First-principles data

crystal & space group & functional & result \\
\hline
Ba3Co(CN)3 & P63/m & DFT (PBE) & cell volume 416.4 Å³; number of atoms in the cell 20 \\
Zr2FeIr5B2 & P4/mbm & DFT (PBE) & volume of the conventional unit cell 276.8 Å³; number of formula units Z 2 \\
LaNb2Al4 & I4/mmm & TPSS & conventional cell volume (Z = 2) 269.7 Å³ \\
cubic CdOsSc₂ & Pm-3m, no. 221 & r2SCAN+rVV10 & unit cell volume 298.1 Å³; number of atoms in the cell 16 \\